Simulation summary

Within r²SCAN+rVV10, rhombohedral Zn(NO3)2 (R3) is found to have a unit cell volume (hexagonal axes, Z = 3) of 284.6 Å³.
Zr3RhGa3Ge2 (P-62m) was studied in PET-MAD-S 1.6 (machine-learned potential), where its cell volume V (Z = 1) equals 155.6 Å³.
cubic BaZrO3 (Pm-3m) was studied in HISS, where its volume of the unit cell equals 73.08 Å³ and its number of formula units Z equals 1.
Within DFT (LDA), trigonal Zr2TiC3 (P-3m1) is found to have a unit cell volume of 69.16 Å³ and a number of formula units Z of 1.
triclinic MgIn2SeSTe2 (P1) was studied in DFT (PBEsol), where its volume of the unit cell equals 213.9 Å³ and its number of atoms in the cell equals 7.
monoclinic Sr5CrN5 (C2/m) was studied in DFT (r2SCAN), where its unit cell volume (44 atoms) equals 938.5 Å³.
Within HSE12, tetragonal HfTiAu2 (P4mm) is found to have a unit cell volume of 72.09 Å³, a number of formula units Z of 1 and a volume per atom of 18.02 Å³.
Within DFT (r2SCAN), cubic Ta6PtAl (Pm-3) is found to have a volume of the conventional unit cell (8 atoms) of 138.1 Å³.
Within DFT (PBE), trigonal MgZn2Se3 (P3m1) is found to have a unit-cell volume (Z = 2) of 295.9 Å³.
Within GFN1-xTB (tight binding), tetragonal Ag (I4/mmm) is found to have a volume of the unit cell of 38.15 Å³ and a number of atoms in the cell of 2.
Al3Ag (P4/mmm) was studied in DFT (LDA), where its volume of the unit cell (Z = 1) equals 63.13 Å³ and its volume per atom equals 15.78 Å³.
Within DFT (PBEsol), hexagonal InCl (P6_3/mmc) is found to have a unit cell volume of 152.2 Å³, a number of atoms in the cell of 4 and a volume per atom of 38.05 Å³.
Within hybrid DFT (HSE06), cubic MnCoTe (F-43m) is found to have a unit cell volume of 205.3 Å³ and a number of atoms in the cell of 12.
orthorhombic Ba5Se4Te (Immm) was studied in DFT (PBEsol), where its cell volume V equals 728.7 Å³ and its number of formula units Z equals 2.
alpha-Mn2GeO4 was studied in r²SCAN+U, where its unit cell volume equals 342.4 Å³ and its number of atoms in the cell equals 28.
Within PET-OMat-S (machine-learned potential), trigonal Ti3TaAl2C2 (P3m1) is found to have a conventional cell volume of 113.1 Å³ and a number of atoms in the cell of 8.
LaYGaSi (Amm2) was studied in DFT (PBEsol), where its unit-cell volume (Z = 2) equals 192.2 Å³.
Within DFT (PBEsol), cubic RbBiO3 (Pm-3m) is found to have a unit cell volume of 77.62 Å³, a number of atoms in the cell of 5 and a volume per atom of 15.52 Å³.
Within r²SCAN+rVV10, triclinic CuGaBrCl3 (P1) is found to have a cell volume (6 atoms) of 148.0 Å³.
Within SevenNet-l3i5 (machine-learned potential), HfGeO4 (P-4m2) is found to have a volume of the conventional unit cell of 65.05 Å³, a number of formula units Z of 1 and a volume per atom of 10.84 Å³.
Within DFT (r2SCAN), tetragonal B5PBi2Sb2 (I-4m2) is found to have a unit cell volume (20 atoms) of 352.9 Å³.
HgSc2Se4 (P-42m) was studied in revTPSS, where its volume of the unit cell equals 206.4 Å³ and its number of atoms in the cell equals 7.
Within DFT (PBE), β-MgPd3 (Pm-3m) is found to have a unit-cell volume of 62.43 Å³, a number of atoms in the cell of 4 and a volume per atom of 15.61 Å³.
Within EAM (force field), tetragonal CoPt8 (I4/mmm) is found to have a unit cell volume (Z = 2) of 262.0 Å³.